Simulation summary

| Formula | Symmetry | Theory | Spread of the superconducting gap over the Fermi surface in r2SCAN [%] | Coherence length without defects in r2SCAN [nm] | London penetration depth without defects [nm] | Product of λ and the phonons' mean square energy in r2SCAN [meV²] | Logarithmic mean energy of the phonons that couple in r2SCAN [meV] |
|---|---|---|---|---|---|---|---|
| GaRh<sub>3</sub>Zr<sub>3</sub> | Cmcm | r2SCAN | 31 | 153 | 73 | 126 | 12.0 |